Calculated properties

Ti3Fe3Ge2Si (P-62m)
functional: r2SCAN
mean Bader charge on titanium atoms: 1.37 e
mean Bader charge on iron atoms: -0.26 e
mean Bader charge on germanium atoms: -1.32 e
mean Bader charge on silicon atoms: -0.70 e

tetragonal Mg3PN (P4/mbm)
functional: r2SCAN + spin-orbit coupling
thermoelectric power of the undoped crystal at 900 K with density-of-states scattering: -742 uV/K

tetragonal AgAu4Ni (P4/mmm), (101) slab, 11.1 Å film
functional: mBEEF
electronic density of states near the Fermi level (within about 0.2 eV): 0.654 states/eV per atom

Sr2RhIrAl4 (Amm2)
functional: r2SCAN
Re εr at 633 nm wavelength: -5.7
imaginary relative permittivity (2nk) at 633 nm: 7.1

ThAgAsO (P4/nmm)
functional: r2SCAN
elastic shear modulus: 59 GPa
Young's modulus E: 153 GPa

Bi3B5O12 (Pnma)
functional: r2SCAN+rVV10
elastic shear modulus: 36.6 GPa
Young's modulus E: 94.8 GPa
Poisson's ratio ν: 0.29
calculated density: 6.25 g cm⁻³
B: 75.8 GPa
universal elastic anisotropy index: 0.63

Y2O (P-3m1)
functional: r2SCAN+rVV10
electronic density of states near the Fermi level (within about 0.2 eV): 0.985 states/eV per atom
Fermi-surface average of vF: 2.946 10⁵ m/s

TbFe2B2 (I4/mmm)
functional: r2SCAN
λ_dip (reflectance): 520 nm
reflectance R(λ_dip): 39 %